Calculated properties

Compound & Space group & System & Theory & Remark & Result \\
\hline
chalcopyrite CuInSe2 & I-42d & - & r²SCAN & - & centre of gravity of the occupied Se 4p states with respect to the Fermi energy -3.72 eV \\
amorphous Nb0.6Zr0.4O1.67N0.42 on 4H-SiC & - & - & dielectric-dependent PBE0 & a learned potential made the glass & calculated E$_{g}$ of the dielectric 3.825 eV \\
skutterudite PrFe$_{4}$Sb$_{12}$(110) & - & Sb-terminated, with 2 Sb beneath and, on the other side, terminated by 2 Sb, with Fe$_{2}$Sb$_{2}$ beneath & r²SCAN & - & averaged surface energy E$_{surf}$ 0.81 J/m^2; mean tensile surface stress averaged over in-plane directions 0.1 N/m \\
K2CeUN4 & P2/m & - & r²SCAN & - & m$_{e}$* (8° from c*) 4.7 m₀; electron effective mass along the b axis 5.1 m₀; electron effective mass at 8° from the a axis 6.6 m₀ \\
Pm$_{3}$LaCs$_{4}$Se$_{8}$ & R$\bar{3}$m, No. 166 & - & r2SCAN+rVV10 shifted to the HSE06 gap & - & refractive index for 589 nm light polarised normal to the c axis 2.48; n$_{c}$(589 nm) 2.35 \\
NbTaTiHf & P4mm, No. 99 & - & r²SCAN & - & ρλ along the worst axis 13.8 ×10⁻¹⁶ Ω m² \\
Ta$_{2}$La$_{2}$CaN$_{6}$ & I4/mmm, No. 139 & - & r²SCAN & - & enthalpy of formation -1.54 eV per atom \\
BaSiAs$_{2}$O$_{8}$ & C2/m, No. 12 & p-type carriers & HSE06 + SOC & - & thermopower S with 1e+18 carriers/cm³ at 300 K 700 μV K⁻¹; thermopower S with 1e+19 carriers/cm³ at 300 K 502 μV K⁻¹; thermopower S with 1e+20 carriers/cm³ at 300 K 304 μV K⁻¹; thermopower S with 1e+21 carriers/cm³ at 300 K 118 μV K⁻¹ \\
MgZn2O3 & Cc & at 300 K & r²SCAN & - & κ$_{ph}$ ∥ a 28 W/m-K; b-direction phonon thermal conductivity k$_{ph}$ 23 W/m-K; lattice thermal conductivity κ$_{l}$ in the c direction 29 W/m-K \\
TiHfS$_{2}$Se$_{2}$ & P3m1, No. 156 & - & rVV10 & without LO-TO splitting & highest Γ-point phonon frequency 316 cm⁻¹ \\
TiOBr & Pmmn & at 300 K & r2SCAN+U+rVV10 & - & frequency at 50% cumulative lattice thermal conductivity for 100 nm grains 106 cm⁻¹; frequency at 90% cumulative lattice thermal conductivity for 100 nm grains 405 cm⁻¹ \\
C$_{18}$H$_{12}$CuN$_{6}$S$_{4}$ & P$\bar{1}$, No. 2 & - & r2SCAN+rVV10 & - & bulk elastic modulus 15 GPa \\
InTi$_{2}$ & Cmcm, No. 63 & -2.25% (001) biaxial strain & MS-PBEl & - & D(E) averaged from about 0.2 eV below to about 0.2 eV above E$_{F}$ 0.817 states/eV per atom; energy relative to the unstrained structure 16.60 meV atom⁻¹; mean in-plane stress (negative in compression) -6.533 GPa \\
monoclinic ScOF & P21/c & - & PBE0 & - & enthalpy of formation -3.96 eV per atom \\
a-Ta$_{0.59}$Y$_{0.22}$Si$_{0.19}$O$_{x}$ & - & - & r2SCAN+rVV10 & a learned potential made the glass; this method failed its lab check; its conductivities tend to be low & κ$_{AF}$ at 300 K 0.627 W/m-K; α(300 K) 0.301 mm²/s \\
SnGaRu$_{2}$Sc$_{4}$ & R$\bar{3}$m, No. 166 & Pb substitutional on Sn, 1/4 substitution & r2SCAN+SOC & - & ΔE$_{sub}$ 0.64 eV \\
BeMgSe$_{2}$ & I$\bar{4}$2d, No. 122 & - & r2SCAN+rVV10 & - & ρ$_{calc}$ 3.76 g/cm^3; E$_{hull}$ (compound itself excluded from the hull) 53 meV atom⁻¹; crystal binding energy relative to isolated atoms 3.93 eV per atom \\
FeSeO$_{3}$F & P2$_{1}$/c, No. 14 & - & r2SCAN+U & - & second-order elastic constant C$_{44}$ 39.4 GPa; second-order elastic constant C$_{55}$ 41.0 GPa; second-order elastic constant C$_{66}$ 31.8 GPa; second-order elastic constant C$_{15}$ -5.5 GPa; second-order elastic constant C$_{25}$ 5.4 GPa; second-order elastic constant C$_{35}$ -10.2 GPa \\
Be$_{2}$LiNaAs$_{2}$ & P$\bar{3}$m1, No. 164 & - & GGA-PBEsol & - & effective mass of electrons 0.37 m₀ \\
BiCoO(PO4) & P21/c & - & r2SCAN+U & - & ΔE$_{hull}$ 0.0 meV atom⁻¹; ρ$_{calc}$ 6.13 g/cm^3; DFT+SOC formation energy -1.906 eV per atom \\
GaCr$_{5}$ & Cmmm, No. 65 & - & r²SCAN & - & bulk elastic modulus 111 GPa \\
SnAl$_{2}$CdO$_{6}$ & R3, No. 146 & Tl substitutional on Cd, 1/7 substitution & r2SCAN+D3(BJ)-ATM & doubtful: the moment doesn't fit the electron count, so bands are partly filled on this k-mesh & total magnetization of the cell 0.750 μB; largest local spin magnetic moment μ$_{spin}$ 0.185 μB \\
TiHf$_{2}$Mg & P4/mmm, No. 123 & - & HISS+SOC & - & average volume per atom 21.4 Å³ per atom \\
W$_{3}$InO$_{9}$ & P6mm, No. 183 & - & r2SCAN+U & - & local magnetic moment on W 0.07 μB \\